DFT results

compound & space group & method & Eg,dir − Eg (HSE06+SOC) [eV] & HSE06 energy gap without minus with spin-orbit interaction [eV] \\
\hline
kesterite-type Cu2GeS4Zn & - & HSE06 with spin-orbit coupling & 0.00 & 0.00 \\
Be2(BO3)(OH)·H2O & P1 & HSE06 with spin-orbit coupling & 0.22 & 0.00 \\